Simulation summary

When InGaSb₂ in P3m1 is calculated with PBE, the unit cell volume is 133.0 Å³ and the number of formula units Z is 1.

When SrBi2SnO6 in R3 is calculated with LDA, the unit cell volume (hexagonal axes, 30 atoms) is 455.8 Å³.

When InAl4N5 in P21 is calculated with r2SCAN, the unit cell volume (40 atoms) is 450.4 Å³.

We ran PBEsol on Ca₂RhNiZn in Cm and found that its unit cell volume is 190.0 Å³ and its number of formula units Z is 2.

When YSiBr₅ in P2₁/m is calculated with r2SCAN, the unit cell volume is 517.9 Å³ and the number of formula units Z is 2.

We ran r²SCAN+D3(BJ) on arsenolite (As₂O₃) in Fd3̄m and found that its unit cell volume (Z = 16) is 1299 Å³.

When CsKNaAlH₆ in F4̄3m is calculated with r2SCAN, the unit cell volume is 579.5 Å³ and the number of formula units Z is 4.

We ran SevenNet-l3i5 (machine-learned potential) on BaCa₂Ag₃O₆ in C2/m and found that its unit cell volume (Z = 2) is 374.7 Å³.

When Pb₂BiAuS₄ in Cm is calculated with rev-vdW-DF2, the unit cell volume is 417.9 Å³, the number of atoms in the cell is 16 and the volume per atom is 26.12 Å³.

We ran PBE on Ni5Co4Se8 in F-43m and found that its unit cell volume is 1150 Å³, its number of formula units Z is 4 and its volume per atom is 16.91 Å³.

We ran PBEsol on Ca2MnZnO6 in P4/mmm and found that its unit cell volume is 107.9 Å³ and its number of formula units Z is 1.

When Au₃Bi₃In₂Sn in P3m1 is calculated with PBE, the unit cell volume (9 atoms) is 246.8 Å³.